crystal & space group & method & remark & result \\
\hline
RuCu4Ni & Amm2 & SevenNet-l3i5 (machine-learned potential) & - & unit cell volume (12 atoms) 146.6 Å³ \\
Ag2InSn & P3m1 & PET-MAD-S 1.6 (machine-learned potential) & - & unit cell volume 173.9 Å³; number of atoms in the cell 8 \\
orthorhombic Rh-Pd compound RhPd₃ & Pmmn, #59 & r2SCAN meta-GGA & doubtful & unit cell volume (Z = 2) 118.7 Å³ \\
triclinic Hf₃STe₄Se & P1, #1 & r2SCAN+D3(BJ) & - & unit cell volume 261.4 Å³; number of formula units Z 1 \\
CdI2-type TiCl₂ & P3̄m1, #164 & MS2 & - & unit cell volume 73.11 Å³; number of atoms in the cell 3 \\
Sn3GeSi2N8 & Pm & DFT (PBE) & - & unit cell volume (14 atoms) 195.1 Å³ \\
Ta6Mo & R-3m & r2SCAN meta-GGA & - & unit cell volume (hexagonal axes, Z = 3) 370.4 Å³; volume per atom 17.64 Å³ \\
high-cristobalite AlPO₄ & - & PET-OMAD-S (machine-learned potential) & - & unit cell volume 426.9 Å³; number of formula units Z 4; volume per atom 17.79 Å³ \\
tetragonal barium americium oxide (Ba₄Am₃O₁₀) & I4/mmm, #139 & r2SCAN meta-GGA & - & unit cell volume 597.4 Å³; number of formula units Z 2 \\
trigonal potassium tantalum selenide (KTa₆Se₈) & P3̄, #147 & r2SCAN meta-GGA & - & unit cell volume 309.4 Å³; number of formula units Z 1; volume per atom 20.63 Å³ \\
tetragonal Nb-Ru-Cu compound NbRu₂Cu & P4/mmm, #123 & r2SCAN meta-GGA & - & unit cell volume (Z = 1) 56.12 Å³ \\
triclinic VNIBr₃ & P1̄, #2 & HSE06+D3(BJ) & - & unit cell volume (Z = 2) 330.3 Å³; volume per atom 27.52 Å³ \\
orthorhombic Sc₃SiS₂ & Immm, #71 & r2SCAN meta-GGA & - & unit cell volume (Z = 2) 224.4 Å³; volume per atom 18.70 Å³ \\
Be3MgO4 & Pm & DFT-LDA & - & unit cell volume 62.92 Å³; number of atoms in the cell 8 \\
tetragonal Co-Ga-Al compound Co₃Ga₂Al & P4/mmm, #123 & optB88-vdW & - & unit cell volume (6 atoms) 71.81 Å³; volume per atom 11.97 Å³ \\
monoclinic In₃P₂As & Cm, #8 & GFN1-xTB (tight binding) & - & unit cell volume 648.6 Å³; number of atoms in the cell 24 \\
orthorhombic potassium copper americium sulfide (KCuAm₂S₄) & Cmcm, #63 & r2SCAN meta-GGA & - & unit cell volume 763.2 Å³; number of atoms in the cell 32 \\
LuNi & Pm-3m & r2SCAN meta-GGA & - & unit cell volume (Z = 1) 35.07 Å³ \\
rock-salt CaTe & Fm3̄m, #225 & PET-MAD-S 1.6 (machine-learned potential) & - & unit cell volume 260.4 Å³; number of atoms in the cell 8 \\
monoclinic chromium nickel arsenide (Cr₃NiAs₄) & P2/m, #10 & r2SCAN meta-GGA & - & unit cell volume 129.4 Å³; number of atoms in the cell 8 \\
TaPtSi & Pnma & MACE-MPA-0 (machine-learned potential) & - & unit cell volume 181.1 Å³; number of formula units Z 4 \\
rhombohedral rhodium phosphide (RhP₃) & R3̄c, #167 & r2SCAN meta-GGA & - & unit cell volume (hexagonal axes) 356.9 Å³; number of formula units Z 6 \\
rhombohedral CN & R3̄m, #166 & r2SCAN+rVV10 & - & unit cell volume (hexagonal axes) 391.0 Å³; number of atoms in the cell 36 \\
Pd3Si & R-3c & DFT (PBEsol) & - & unit cell volume (hexagonal axes) 337.0 Å³; number of atoms in the cell 24 \\
triclinic SrGeO₃ & P1̄, #2 & HSE06 hybrid DFT & - & unit cell volume 912.0 Å³; number of formula units Z 12; volume per atom 15.20 Å³ \\
trigonal gallium aluminum indium nitride (Ga₃AlIn₂N₆) & P31m, #157 & SevenNet-l3i5 (machine-learned potential) & - & unit cell volume (Z = 1) 154.2 Å³ \\
SnSi3 & R3m & DFT (PBEsol) & - & unit cell volume (hexagonal axes) 280.1 Å³; number of formula units Z 3 \\
B2 AlIr & Pm-3m & DFT (PBEsol) & - & unit cell volume (2 atoms) 26.76 Å³; volume per atom 13.38 Å³ \\
tetragonal zirconium copper silicide (ZrCuSi₂) & P4/nmm, #129 & DFT (PBE) & - & unit cell volume 124.9 Å³; number of atoms in the cell 8 \\
CdHgSTe & P4/mmm & r2SCAN+SOC & - & unit cell volume 98.16 Å³; number of atoms in the cell 4 \\
CsAlAs2S5 & C2 & r2SCAN+rVV10 & - & unit cell volume (18 atoms) 502.9 Å³ \\
half-Heusler CdLiSb & - & DFT-LDA & - & unit cell volume (Z = 4) 276.9 Å³ \\